{"formula": "La3N2Se", "sg": "P-3m1, No. 164", "xc": "r2SCAN", "unit-cell volume (Z = 1) [Å³]": 128.9}